DFT results

SrMg2AgAu4 (#166)
functional: DFT (r2SCAN)
E_hull: 99 meV per atom
crystal binding energy relative to isolated atoms: 3.23 eV per atom
DOS at E_F: 0.33 per eV per atom
Sommerfeld parameter γ from the bare DOS at E_F: 6.24 mJ/(mol K²)
crystal density: 10.03 g/cm3
DFT+SOC formation energy: -0.503 eV per atom

ordered W0.25Mo0.75Fe2 (#160)
functional: DFT (r2SCAN)
E_hull: 148 meV per atom
crystal binding energy relative to isolated atoms: 5.03 eV per atom
DOS at E_F: 0.99 per eV per atom
Sommerfeld parameter γ from the bare DOS at E_F: 7.02 mJ/(mol K²)
crystal density: 9.82 g/cm3
DFT+SOC formation energy: 0.149 eV per atom

La12MgIn3 (#123)
functional: DFT (r2SCAN)
E_hull: 16 meV per atom
crystal binding energy relative to isolated atoms: 3.80 eV per atom
DOS at E_F: 1.19 per eV per atom
Sommerfeld parameter γ from the bare DOS at E_F: 45.0 mJ/(mol K²)
crystal density: 6.40 g/cm3

LaPd5In2 (#71)
functional: DFT (r2SCAN)
E_hull: 62 meV per atom
crystal binding energy relative to isolated atoms: 4.32 eV per atom
DOS at E_F: 0.39 per eV per atom
Sommerfeld parameter γ from the bare DOS at E_F: 7.36 mJ/(mol K²)
crystal density: 9.51 g/cm3

Ca5PdAg4 (#123)
functional: DFT (r2SCAN)
E_hull: 30 meV per atom
crystal binding energy relative to isolated atoms: 2.96 eV per atom
DOS at E_F: 0.62 per eV per atom
Sommerfeld parameter γ from the bare DOS at E_F: 14.6 mJ/(mol K²)
crystal density: 5.06 g/cm3

TiAuB (#63)
functional: DFT (r2SCAN)
E_hull: 84 meV per atom
crystal binding energy relative to isolated atoms: 5.48 eV per atom
DOS at E_F: 0.36 per eV per atom
Sommerfeld parameter γ from the bare DOS at E_F: 2.55 mJ/(mol K²)
crystal density: 11.23 g/cm3
DFT+SOC formation energy: -0.736 eV per atom

Mg4Zn2In5 (#10)
functional: DFT (r2SCAN)
E_hull: 33 meV per atom
crystal binding energy relative to isolated atoms: 2.07 eV per atom
DOS at E_F: 0.35 per eV per atom
Sommerfeld parameter γ from the bare DOS at E_F: 9.2 mJ/(mol K²)
crystal density: 5.61 g/cm3

Sc3Pt3Al2 (#193)
functional: DFT (r2SCAN)
E_hull: 83 meV per atom
crystal binding energy relative to isolated atoms: 5.71 eV per atom
DOS at E_F: 0.62 per eV per atom
Sommerfeld parameter γ from the bare DOS at E_F: 11.60 mJ/(mol K²)
crystal density: 9.01 g/cm3
DFT+SOC formation energy: -1.159 eV per atom

Sr2CuTiS5 (#36)
functional: DFT (r2SCAN)
E_hull: 67 meV per atom
crystal binding energy relative to isolated atoms: 4.59 eV per atom
DOS at E_F: 0.41 per eV per atom
Sommerfeld parameter γ from the bare DOS at E_F: 8.64 mJ/(mol K²)
crystal density: 3.84 g/cm3

La3Pd2Ga3 (#189)
functional: DFT (r2SCAN)
E_hull: 130 meV per atom
crystal binding energy relative to isolated atoms: 4.29 eV per atom
DOS at E_F: 0.74 per eV per atom
Sommerfeld parameter γ from the bare DOS at E_F: 14.00 mJ/(mol K²)
crystal density: 7.28 g/cm3

Zr2BiS (#160)
functional: DFT (r2SCAN)
E_hull: 112 meV per atom
crystal binding energy relative to isolated atoms: 5.21 eV per atom
DOS at E_F: 0.59 per eV per atom
Sommerfeld parameter γ from the bare DOS at E_F: 5.60 mJ/(mol K²)
crystal density: 8.12 g/cm3
DFT+SOC formation energy: -1.042 eV per atom

PtZn2Ge (#194)
functional: DFT (r2SCAN)
E_hull: 114 meV per atom
crystal binding energy relative to isolated atoms: 3.40 eV per atom
DOS at E_F: 0.17 per eV per atom
Sommerfeld parameter γ from the bare DOS at E_F: 1.64 mJ/(mol K²)
crystal density: 10.42 g/cm3
DFT+SOC formation energy: -0.261 eV per atom

Sr3CuAu (C2/m)
functional: DFT (r2SCAN)
E_hull: 64 meV per atom
crystal binding energy relative to isolated atoms: 2.86 eV per atom
DOS at E_F: 0.69 per eV per atom
Sommerfeld parameter γ from the bare DOS at E_F: 8.15 mJ/(mol K²)
crystal density: 5.15 g/cm3
DFT+SOC formation energy: -0.322 eV per atom

Ca2Ni5Si4 (#69)
functional: DFT (r2SCAN)
E_hull: 63 meV per atom
crystal binding energy relative to isolated atoms: 4.76 eV per atom
DOS at E_F: 0.61 per eV per atom
Sommerfeld parameter γ from the bare DOS at E_F: 15.8 mJ/(mol K²)
crystal density: 4.91 g/cm3

BaBiAs (#12)
functional: r²SCAN+rVV10
E_hull: 87 meV per atom
crystal binding energy relative to isolated atoms: 3.44 eV per atom
DOS at E_F: 0.21 per eV per atom
Sommerfeld parameter γ from the bare DOS at E_F: 1.50 mJ/(mol K²)
crystal density: 6.60 g/cm3
DFT+SOC formation energy: -0.828 eV per atom

Ta2PdSe2S4 (C2/m)
functional: r²SCAN+rVV10
E_hull: 21 meV per atom
crystal binding energy relative to isolated atoms: 5.22 eV per atom
DOS at E_F: 0.15 per eV per atom
Sommerfeld parameter γ from the bare DOS at E_F: 3.24 mJ/(mol K²)
crystal density: 6.82 g/cm3
DFT+SOC formation energy: -0.901 eV per atom

Eu2UF8 (I4/mmm)
functional: r²SCAN+U
E_hull: 71 meV per atom
DOS at E_F: 1.34 per eV per atom
Sommerfeld parameter γ from the bare DOS at E_F: 34.8 mJ/(mol K²)
crystal density: 6.16 g/cm3
electronic density of states N(E_F) with SO coupling: 1.33 per eV per atom

Ba6IrGa (#6)
functional: DFT (r2SCAN)
E_hull: 77 meV per atom
crystal binding energy relative to isolated atoms: 2.97 eV per atom
DOS at E_F: 0.75 per eV per atom
Sommerfeld parameter γ from the bare DOS at E_F: 14.16 mJ/(mol K²)
crystal density: 4.56 g/cm3
DFT+SOC formation energy: -0.188 eV per atom

Co5Ge (Cmmm)
functional: DFT (r2SCAN)
E_hull: 69 meV per atom
crystal binding energy relative to isolated atoms: 4.55 eV per atom
DOS at E_F: 0.60 per eV per atom
Sommerfeld parameter γ from the bare DOS at E_F: 8.46 mJ/(mol K²)
crystal density: 8.97 g/cm3

Hf3Ag2In3 (#71)
functional: DFT (r2SCAN)
E_hull: 37 meV per atom
crystal binding energy relative to isolated atoms: 4.16 eV per atom
DOS at E_F: 0.40 per eV per atom
Sommerfeld parameter γ from the bare DOS at E_F: 7.52 mJ/(mol K²)
crystal density: 11.24 g/cm3
DFT+SOC formation energy: -0.158 eV per atom

CaScMg6 (#187)
functional: DFT (r2SCAN)
E_hull: 41 meV per atom
crystal binding energy relative to isolated atoms: 2.07 eV per atom
DOS at E_F: 0.71 per eV per atom
Sommerfeld parameter γ from the bare DOS at E_F: 13.44 mJ/(mol K²)
crystal density: 1.95 g/cm3

Ba2MgGa3Ge4 (#115)
functional: DFT (r2SCAN)
E_hull: 67 meV per atom
crystal binding energy relative to isolated atoms: 3.42 eV per atom
DOS at E_F: 0.26 per eV per atom
Sommerfeld parameter γ from the bare DOS at E_F: 6.1 mJ/(mol K²)
crystal density: 5.67 g/cm3

Ca3Pd3Tl2Pb (#38)
functional: DFT (r2SCAN)
E_hull: 3 meV per atom
crystal binding energy relative to isolated atoms: 3.48 eV per atom
DOS at E_F: 0.41 per eV per atom
Sommerfeld parameter γ from the bare DOS at E_F: 8.73 mJ/(mol K²)
crystal density: 8.40 g/cm3
DFT+SOC formation energy: -0.655 eV per atom

CaPd2Ge (Pnma)
functional: DFT (r2SCAN)
E_hull: 0.0 meV per atom
crystal binding energy relative to isolated atoms: 4.33 eV per atom
DOS at E_F: 0.37 per eV per atom
Sommerfeld parameter γ from the bare DOS at E_F: 3.44 mJ/(mol K²)
crystal density: 7.33 g/cm3